Simulation summary

MACE-MPA-0 (machine-learned potential) gives Nb2MoRu4Ag (P4/mmm) (remark: doubtful: it relaxed to a cell whose proportions differ from the given one's by over 8%) a bulk modulus of 242 GPa.
r²SCAN predicts that La2MnFeSi4 (Amm2) has a bulk modulus of 89 GPa.
r²SCAN predicts that Ca2ZrF8 (I-42m) has a bulk modulus of 91 GPa.
SOGGA11 predicts that HfTi2Zn3 (P4/mmm) has a bulk modulus of 106 GPa.